| formula | space group | case | theory | result |
|---|---|---|---|---|
| Ca₂Bi₂O₅ | P2₁/c, no. 14 | - | r²SCAN shifted to the HSE06 gap | refractive index in the long-wavelength limit 2.22; optical permittivity ε_opt 4.93; real refractive index (589 nm) 2.33; long-wavelength Δn 0.157; Δn(589 nm) 0.217; V-number 14 |
| P63mc CdS(10-10) on I-42d AgAlSe2(101) | - | - | r²SCAN+rVV10 | W_sep 0.47 J m⁻²; shortest interatomic distance across the interface 2.44 Å; dipole potential step across the interface 0.28 eV |
| Sc3Ir2In | P4/mmm | - | r2SCAN | d_NN(Sc–Ir) 2.76 Å; shortest In–In distance 3.14 Å |
| CaRh | Cmcm, no. 63 | (100) surface plane | r2SCAN | WF 2.20 eV |